Simulation summary

- CaCu4Ga in P-6m2: DFT-r2SCAN (remark: metallic, and in good metals electrons carry most of the heat) electronic thermal conductivity by Wiedemann Franz at 300 K 84 W/(m K), bulk over shear modulus 2.33, longitudinal sound speed 4.87 km/s, transverse sound speed 2.55 km/s, mean sound speed 2.85 km/s, Debye temperature 342 K, minimum lattice thermal conductivity 0.90 W/(m K)
- barium gadolinium ruthenium oxide Ba3GdRu2O9 in P6_3/mmc: DFT-r2SCAN highest phonon frequency 784 cm-1, mean phonon frequency 288 cm-1, Debye temperature of the mean phonon frequency 552 K, widest phonon gap 56 cm-1, zero point energy 53.5 meV/atom, isochoric specific heat at 298 K 0.337 J/(g K)